Computed values

According to r2SCAN with spin–orbit coupling, mobile holes (h⁺) in potassium beryllium oxide (K4Be3O5) (space group C2/c, monoclinic) (remark: The holes are so heavy that they may hop rather than move in bands, which the calculation assumes) has a peak thermoelectric power factor per relaxation time at 300 K of 5.6 ×10¹⁰ W/(m K² s), a peak thermoelectric power factor per relaxation time at 600 K of 7.0 ×10¹⁰ W/(m K² s) and a peak thermoelectric power factor per relaxation time at 900 K of 8.1 ×10¹⁰ W/(m K² s).